Compound	Symmetry	Method	Result
scheelite-type ZrGeO₄	-	DFT (r2SCAN)	volume of the conventional unit cell 251.5 Å³; number of formula units Z 4
monoclinic V₈CrMo₃	C2/m	DFT (PBEsol)	unit cell volume (24 atoms) 320.8 Å³
hexagonal ScHf₂B₆	P6/mmm	DFT (LDA)	unit cell volume (Z = 1) 85.92 Å³; volume per atom 9.547 Å³
Rb2LiGaF6	Fm-3m	DFT (r2SCAN)	unit cell volume 542.4 Å³; number of formula units Z 4; volume per atom 13.56 Å³
cubic HfSn₃	Pm3̄m	DFT (r2SCAN)	conventional cell volume (Z = 1) 95.24 Å³
tetragonal Ge₂STe	I4̄2d	DFT (PBEsol)	cell volume V 380.8 Å³; number of atoms in the cell 16
CuAu-ordered InGaSb₂	-	DFT (LDA)	unit cell volume 122.1 Å³; number of formula units Z 1; volume per atom 30.52 Å³
Cu3NbTe2S2	Cmm2	r2SCAN+rVV10	cell volume V (Z = 2) 366.1 Å³